At the PBEsol+SOC level, Fe2ZnSi in #123 (ε_[001] = +1.5%, uniaxial) shows a net magnetic moment of 0.3 μB per atom. At the DD-RSH-CAM level, Mg3NiO4 in Pm-3m shows a net magnetic moment of 0.0 μB per atom. According to mBEEF, Ca2MoInN in #123 (remark: doubtful: the cell isn't fully relaxed) has a net magnetic moment of 0.4 μB per atom. At the HSE06 hybrid DFT level, PtGa2O5 in #12 shows a net magnetic moment of 0.0 μB per atom. At the r2SCAN+U level, K4NaNp3O8 in #166 shows a net magnetic moment of 0.6 μB per atom. According to r2SCAN+rVV10, BiScTe in #129 has a net magnetic moment of 0.0 μB per atom. According to r2SCAN+rVV10, Cu3Ge5P6 in #217 has a net magnetic moment of 0.0 μB per atom. At the r2SCAN meta-GGA level, BaGeSi3O9 in #40 shows a net magnetic moment of 0.0 μB per atom. According to r2SCAN+U, CsNiO2 in #15 has a net magnetic moment of 0.0 μB per atom. At the r2SCAN+rVV10 level, Ca6P3O in #36 shows a net magnetic moment of 0.1 μB per atom. At the r2SCAN meta-GGA level, PrMo2Si2C in #123 (remark: 4f moments left out) shows a net magnetic moment of 0.0 μB per atom. According to r2SCAN meta-GGA, MgTiNbN3 in #186 has a net magnetic moment of 0.0 μB per atom. At the r2SCAN meta-GGA level, Ta2VB6 in #191 shows a net magnetic moment of 0.0 μB per atom. According to r2SCAN meta-GGA, FePt2 in #139 has a net magnetic moment of 1.3 μB per atom. At the r2SCAN meta-GGA level, K2CoF2Br2 in #12 ((001) in-plane biaxial strain of +2%, no out-of-plane cell relaxation) shows a net magnetic moment of 0.4 μB per atom. According to r2SCAN meta-GGA, Hg2Tl7 in #12 has a net magnetic moment of 0.0 μB per atom. According to r2SCANh, CaV3O8 in #12 (remark: the magnetic order is undecided) has a net magnetic moment of 0.1 μB per atom. At the r2SCAN meta-GGA level, TmPdSn in #189 (remark: 4f moments left out) shows a net magnetic moment of 0.0 μB per atom. According to r2SCAN+rVV10, BaInSb in Pnma has a net magnetic moment of 0.0 μB per atom. At the r2SCAN meta-GGA level, VAg3 in #221 (lattice fixed to that of VPd3) shows a net magnetic moment of 0.9 μB per atom. According to r2SCAN meta-GGA, HfTi2Cr2N5 in #160 (R3m ordered phase, 10% dissimilar pairs) (remark: not the ground state) has a net magnetic moment of 0.5 μB per atom. At the HSE06 hybrid DFT level, ZrVSi2O7 in C2 (spins alternating (110) planes) shows a net magnetic moment of 0.0 μB per atom. According to r2SCAN+rVV10, Cs2RbUBr8 in #10 has a net magnetic moment of 0.1 μB per atom. At the r2SCAN+rVV10 level, PuI2Cl in #71 shows a net magnetic moment of 1.2 μB per atom. At the r2SCAN meta-GGA level, La8In3 in #12 shows a net magnetic moment of 0.0 μB per atom. According to vdW-DF-cx, Mn4AuC2As in #187 has a net magnetic moment of 1.0 μB per atom. According to r2SCAN meta-GGA, GdScO2 in #166 (at 8 GPa) has a net magnetic moment of 1.8 μB per atom. At the PBEsol0 level, BaNiTe2O8 in #148 (UUD spin structure) shows a net magnetic moment of 0.1 μB per atom. According to r2SCAN+U, Rb4AgPu3O12 in #87 has a net magnetic moment of 0.1 μB per atom. At the r2SCAN+U level, Rb2CuF4 in #64 shows a net magnetic moment of 0.1 μB per atom. According to r2SCAN+U, VSiO3 in #15 has a net magnetic moment of 0.0 μB per atom. At the vdW-DF-cx level, Bi2Sb2S3 in #166 shows a net magnetic moment of 0.0 μB per atom.